A neutral Sr vacancy in SrAl2Si2 (No. 164) (Sr-rich) was studied in r²SCAN, where its formation energy equals 3.59 eV.